Sr2AuIn (P4/mmm) was studied in r2SCAN, where its principal component of the electric field gradient at the strontium site equals -0.62 ×10²¹ V/m², its η_Q(Sr) equals 0.00, its absolute value of the nuclear quadrupole coupling constant of strontium equals 4.58 MHz, its highest nuclear quadrupole resonance frequency of strontium equals 0.763 MHz, its principal component of the electric field gradient at the indium site equals -9.95 ×10²¹ V/m² and its η_Q(In) equals 0.00. bismuthyl fluoride (R-3m) was studied in r2SCAN, where its principal component of the electric field gradient at the bismuth site equals -34.3 ×10²¹ V/m², its η_Q(Bi) equals 0.00, its absolute value of the nuclear quadrupole coupling constant of bismuth equals 350 MHz, its highest nuclear quadrupole resonance frequency of bismuth equals 58.3 MHz, its principal component of the electric field gradient at the oxygen site equals 1.13 ×10²¹ V/m² and its η_Q(O) equals 0.00. Within r2SCAN, Ca8PdZn2 (C2/m) is found to have a principal component of the electric field gradient at the palladium site of 0.51 ×10²¹ V/m², a η_Q(Pd) of 0.97, an absolute value of the nuclear quadrupole coupling constant of palladium of 8.13 MHz, a highest nuclear quadrupole resonance frequency of palladium of 2.16 MHz, a principal component of the electric field gradient at the zinc site of -2.59 ×10²¹ V/m² and a η_Q(Zn) of 0.50. Rb3KVCl6 (R-3c) was studied in r²SCAN+U+rVV10, where its principal component of the electric field gradient at the rubidium site equals -3.14 ×10²¹ V/m², its η_Q(Rb) equals 0.31, its absolute value of the nuclear quadrupole coupling constant of rubidium equals 10.1 MHz, its highest nuclear quadrupole resonance frequency of rubidium equals 5.15 MHz, its principal component of the electric field gradient at the potassium site equals -2.64 ×10²¹ V/m² and its η_Q(K) equals 0.00. Within r2SCAN, CsNa2CuO2 (Pnnm) is found to have a principal component of the electric field gradient at the oxygen site of 5.47 ×10²¹ V/m², a η_Q(O) of 0.03, an absolute value of the nuclear quadrupole coupling constant of oxygen of 3.39 MHz and a highest nuclear quadrupole resonance frequency of oxygen of 1.02 MHz. RhPdSi2 (Pmc2_1) was studied in r2SCAN, where its principal component of the electric field gradient at the rhodium site equals 3.79 ×10²¹ V/m², its η_Q(Rh) equals 0.47, its principal component of the electric field gradient at the palladium site equals 5.37 ×10²¹ V/m², its η_Q(Pd) equals 0.58, its absolute value of the nuclear quadrupole coupling constant of palladium equals 85.7 MHz and its highest nuclear quadrupole resonance frequency of palladium equals 24.3 MHz. Within r2SCAN, Ba2Rh3InSn4 (P-4m2) is found to have a principal component of the electric field gradient at the barium site of 4.32 ×10²¹ V/m², a η_Q(Ba) of 0.76, an absolute value of the nuclear quadrupole coupling constant of barium of 24.6 MHz, a highest nuclear quadrupole resonance frequency of barium of 13.4 MHz, a principal component of the electric field gradient at the indium site of -6.08 ×10²¹ V/m² and a η_Q(In) of 0.00. Au7GaGe2 (Cmmm) was studied in r2SCAN, where its principal component of the electric field gradient at the gallium site equals 5.65 ×10²¹ V/m², its η_Q(Ga) equals 0.17, its absolute value of the nuclear quadrupole coupling constant of gallium equals 23.4 MHz, its highest nuclear quadrupole resonance frequency of gallium equals 11.7 MHz and its principal component of the electric field gradient at the germanium site equals 8.80 ×10²¹ V/m². Within r2SCAN, Al16Si2B6O37 (C2/m) is found to have a principal component of the electric field gradient at the silicon site of -0.81 ×10²¹ V/m² and a η_Q(Si) of 0.74. Within r2SCAN, Y3PdAu2In3 (P-62m) is found to have a principal component of the electric field gradient at the yttrium site of -2.75 ×10²¹ V/m², a η_Q(Y) of 0.78, a principal component of the electric field gradient at the palladium site of 6.29 ×10²¹ V/m², a η_Q(Pd) of 0.00, an absolute value of the nuclear quadrupole coupling constant of palladium of 100 MHz and a highest nuclear quadrupole resonance frequency of palladium of 30.1 MHz. RbLiSb2Se4 (Cmcm) was studied in r²SCAN+rVV10, where its principal component of the electric field gradient at the rubidium site equals -1.59 ×10²¹ V/m², its η_Q(Rb) equals 0.55, its absolute value of the nuclear quadrupole coupling constant of rubidium equals 5.13 MHz, its highest nuclear quadrupole resonance frequency of rubidium equals 2.69 MHz, its principal component of the electric field gradient at the lithium site equals -0.107 ×10²¹ V/m² and its η_Q(Li) equals 0.64. ScMgHf2N (P4/mmm) was studied in r2SCAN, where its principal component of the electric field gradient at the nitrogen site equals 0.87 ×10²¹ V/m², its η_Q(N) equals 0.00, its absolute value of the nuclear quadrupole coupling constant of nitrogen equals 0.431 MHz and its highest nuclear quadrupole resonance frequency of nitrogen equals 0.323 MHz.